First-principles data

compound, space group, method, result
GeSi₅, Pmma, GFN1-xTB (tight binding), unit-cell volume 268.6 Å³; number of formula units Z 2
ZrV₂C₂, Immm, PET-MAD-S 1.6 (machine-learned potential), unit cell volume (10 atoms) 125.4 Å³; volume per atom 12.54 Å³
Mo3Ni, Pm-3n, EAM (force field), unit cell volume (8 atoms) 122.1 Å³
Y12Fe2Ni2CuPb, Immm, r²SCAN, volume of the conventional unit cell 917.6 Å³; number of formula units Z 2
BaHgS2, Pmc21, r²SCAN, volume of the conventional unit cell 455.4 Å³; number of formula units Z 4
AgSb₃, Pm3̄m, PBE, conventional cell volume (Z = 1) 102.4 Å³; volume per atom 25.61 Å³
Ta₂NbC₃, Amm2, SevenNet-l3i5 (machine-learned potential), cell volume (Z = 2) 140.3 Å³; volume per atom 11.69 Å³
BaOsH₉, P6₃/mmc, r²SCAN, cell volume V (Z = 2) 220.7 Å³
double perovskite Y₂CoMnO₆, -, HSE06, cell volume (20 atoms) 213.8 Å³
SrAl2PbO6, P4/mmm, PBE, unit cell volume 111.6 Å³; number of atoms in the cell 10
BP, R3̄m, LDA, volume of the conventional unit cell (hexagonal axes) 137.1 Å³; number of atoms in the cell 12; volume per atom 11.43 Å³
TiNiCuAl, P-6m2, HSE06, unit cell volume (8 atoms) 107.9 Å³